Simulation summary

Compound  Symmetry  Theory  Result
cubic Nd6DySe8  Fm-3m  r2SCAN+rVV10  shear modulus 39 GPa; Young's modulus 99 GPa
tetragonal Zr4BiSb  I4mm  r2SCAN  width of hyperbolic range 0.00 eV; mean interband ε2 from 800 to 2500 nm 32
rhombohedral K2CaSnBr6  R3  r2SCAN+rVV10  energy above hull 45 meV/atom; cohesive energy 3.35 eV/atom; density 3.39 g/cm³; formation energy with spin-orbit coupling -1.707 eV/atom
monoclinic V2Se9  C2/c  r2SCAN  mean field temperature 523 K; Curie Weiss temperature -490 K; fastest magnon speed 64 km/s